Calculated properties

Formula  Space group  Method  Result
PdPtGe2S8  C2/m  rev-vdW-DF2  volume of the unit cell (Z = 2) 457.3 Å³
Th3P4-type La3S4  -  RPBE  cell volume (Z = 4) 689.1 Å³
PdPtSi2  Pmc2_1  PBE  unit-cell volume (8 atoms) 123.0 Å³
BiNa2K  Fm-3m  r²SCAN+rVV10  unit cell volume 476.5 Å³; number of formula units Z 4
NiSc4Si5  Pmmn  r2SCAN  unit-cell volume (20 atoms) 335.2 Å³
HfMn3Co3Ni  R-3m  OFR2  volume of the unit cell (hexagonal axes) 301.9 Å³; number of formula units Z 3
C24H16S2  P2_1/c  PET-MAD-S 1.6+D3(BJ) (machine-learned potential)  unit cell volume 815.7 Å³; number of atoms in the cell 84
VFe2SnPb2  Amm2  PET-OMat-S (machine-learned potential)  conventional cell volume 237.5 Å³; number of atoms in the cell 12
Au2ScYGe2  P3m1  PET-MAD-S 1.6 (machine-learned potential)  cell volume V 118.7 Å³; number of atoms in the cell 6
NbTaScLuO8  P2  PBEsol  volume of the unit cell (12 atoms) 143.3 Å³
RuTa2  Fmmm  OFR2  unit cell volume (12 atoms) 195.5 Å³; volume per atom 16.29 Å³
C13H20Br2O5  P1  r²SCAN+rVV10  conventional cell volume 378.0 Å³; number of formula units Z 1
C14H12CdN6O2S2  P21/c  r²SCAN+rVV10  unit cell volume 816.2 Å³; number of formula units Z 2; volume per atom 11.03 Å³
ZnNiSb2S5  P21/c  r²SCAN+rVV10  unit cell volume 779.0 Å³; number of atoms in the cell 36
ULi4Rb2O6  P-3m1  HSE06  unit-cell volume (13 atoms) 182.4 Å³
Ir6MoV  P-6m2  r2SCAN  volume of the unit cell (8 atoms) 112.7 Å³
TaInO4  C2/m  LDA  unit cell volume 335.1 Å³; number of formula units Z 4
CoNiSi4  P4/mmm  PBE  conventional cell volume 77.87 Å³; number of atoms in the cell 6
BSF  P-3m1  optB86b-vdW  cell volume V (6 atoms) 83.58 Å³
GaTa6Sb  Pm-3  r2SCAN  volume of the conventional unit cell 142.5 Å³; number of atoms in the cell 8; volume per atom 17.82 Å³
Si2Sb2Te3S3  P1  r²SCAN+D3(BJ)  unit cell volume (10 atoms) 282.1 Å³
ScLuGe2  Amm2  MACE-MPA-0 (machine-learned potential)  unit cell volume 163.9 Å³; number of formula units Z 2
GeSb2S2Te2  R3m  LDA  unit cell volume (hexagonal axes, 21 atoms) 524.0 Å³
Ga3PAs2  I-4m2  LDA  conventional cell volume 254.8 Å³; number of atoms in the cell 12
TaGe  Pm  PET-MAD-S 1.6 (machine-learned potential)  cell volume V (Z = 6) 214.1 Å³
TiOF2  C2/m  r2SCAN  cell volume 182.4 Å³; number of atoms in the cell 16; volume per atom 11.40 Å³
kesterite-type ZnCu2SiS4  -  PBEsol  cell volume V (16 atoms) 280.7 Å³
ZnAg2SiTe4  I-42m  r²SCAN+rVV10  cell volume (Z = 2) 470.7 Å³
Bi4As3S  Pm  r²SCAN+rVV10  cell volume V (Z = 1) 215.9 Å³; volume per atom 26.99 Å³
CuBa8S  P-3m1  r2SCAN  unit cell volume 1084 Å³; number of formula units Z 2
In3Ga2AlN6  P3m1  PBEsol  conventional cell volume (Z = 1) 158.8 Å³; volume per atom 13.23 Å³
Pt2GeSi  P2_1/m  PBE  cell volume V 129.4 Å³; number of formula units Z 2